Computed values

SevenNet-0 (machine-learned potential) predicts that PbCdF4 (P4/mmm) has a unit cell volume of 93.73 Å³ and a number of atoms in the cell of 6. PBEsol predicts that trigonal KRhS$_{2}$ (#164) has a unit cell volume of 78.90 Å³, a number of formula units Z of 1 and a volume per atom of 19.73 Å³. r2SCAN predicts that LaRu3B2 (P6/mmm) has a unit cell volume (6 atoms) of 81.39 Å³. r2SCAN gives orthorhombic FeSbAs (#31) a unit cell volume of 110.2 Å³ and a number of formula units Z of 2. rSCAN predicts that zincblende cadmium selenide (#216) has a unit cell volume (8 atoms) of 229.5 Å³. r2SCAN predicts that monoclinic Sn$_{2}$Si$_{5}$C (#8) has a unit cell volume (16 atoms) of 324.3 Å³ and a volume per atom of 20.27 Å³. HSE06+D3 gives PbIF (P4/nmm) a unit cell volume (6 atoms) of 151.7 Å³ and a volume per atom of 25.28 Å³. TM gives YPdAs (F-43m) a unit cell volume of 251.2 Å³ and a number of atoms in the cell of 12. PBE gives GaAlSb2 (P-4m2) a unit cell volume of 120.5 Å³, a number of atoms in the cell of 4 and a volume per atom of 30.13 Å³. PET-MAD-S 1.6 (machine-learned potential) gives SrCaNCl (R-3m) a unit cell volume (hexagonal axes, Z = 6) of 505.5 Å³. SevenNet-0 (machine-learned potential) gives tetragonal NbRh$_{2}$Fe (#123) a unit cell volume of 58.49 Å³, a number of atoms in the cell of 4 and a volume per atom of 14.62 Å³. PBE predicts that TlAuTe2 (P4/mbm) has a unit cell volume (Z = 2) of 271.3 Å³. WC gives orthorhombic CaSnO$_{2}$ (#59) a unit cell volume of 144.7 Å³ and a number of atoms in the cell of 8. AM05 gives Mn2ZnAs2 (P-3m1) a unit cell volume of 83.30 Å³ and a number of atoms in the cell of 5. r2SCAN predicts that Ta2NbSi6 (C222) has a unit cell volume of 260.3 Å³ and a number of atoms in the cell of 18. r2SCAN gives tetragonal RbAg$_{2}$HS$_{2}$ (#107) a unit cell volume of 256.1 Å³, a number of atoms in the cell of 12 and a volume per atom of 21.34 Å³. PET-OMat-S (machine-learned potential) predicts that cubic Nb$_{3}$In (#223) has a unit cell volume of 151.9 Å³ and a number of atoms in the cell of 8. r2SCAN gives orthorhombic Sc$_{2}$TiN$_{3}$ (#71) a unit cell volume (12 atoms) of 127.6 Å³. MACE-MPA-0 (machine-learned potential) gives lanarkite (Pb$_{2}$SO$_{5}$) a unit cell volume (32 atoms) of 536.9 Å³. r2SCAN+rVV10 predicts that Tl3VO4 (P63) has a unit cell volume of 312.3 Å³ and a number of atoms in the cell of 16. non-SCC DFTB (tight binding) gives orthorhombic SiO$_{2}$ (silica) (#33) a unit cell volume (Z = 4) of 167.2 Å³. r2SCAN+D4 gives triclinic (SO$_{2}$)(SOF$_{2}$) (#1) a unit cell volume of 120.5 Å³, a number of formula units Z of 1 and a volume per atom of 17.22 Å³. LDA predicts that cubic Ni$_{7}$Ge (#225) has a unit cell volume of 331.2 Å³ and a number of atoms in the cell of 32. r2SCAN gives tetragonal BaSrTi$_{2}$O$_{6}$ (BST50) (#123) a unit cell volume (10 atoms) of 123.8 Å³ and a volume per atom of 12.38 Å³.